DFT results

Sn_Ge substitutional impurity at the NiGe(001)∥Ge(001) interface, 2D concentration of 1.03×10¹⁴ atoms per cm² / DFT-r2SCAN (remark: the Fermi level reaches a band edge; an idealized interface; this method failed its lab check) / Schottky barrier height for electrons: 0.38 eV / barrier height for hole injection from the contact: -0.03 eV